{"compound": "YScRuIn", "space_group": "P4mm", "method": "DFT (r2SCAN)", "spectral reflectance R(λ) at 450 nm [%]": 50, "spectral reflectance R(λ) at 550 nm [%]": 48, "spectral reflectance R(λ) at 633 nm [%]": 54, "spectral reflectance R(λ) at 650 nm [%]": 54}